Computed values

1. SnCoMg2 (P63/mmc, hexagonal), uniaxial strain ε = -2% along [11-20]: PBEsol (remark: without LO-TO splitting) top zone-centre optical mode 293 cm-1
2. Bi4Mg5Sr (P-3m1, trigonal): r2SCAN+rVV10 (remark: without LO-TO splitting) top zone-centre optical mode 239 cm-1
3. CsNiPO4·6H2O (F-43m, cubic): r2SCAN+U (remark: has imaginary modes; without LO-TO splitting) top zone-centre optical mode 3321 cm-1
4. SrSiB2O6 (R-3, rhombohedral): r2SCAN (remark: without LO-TO splitting) top zone-centre optical mode 1266 cm-1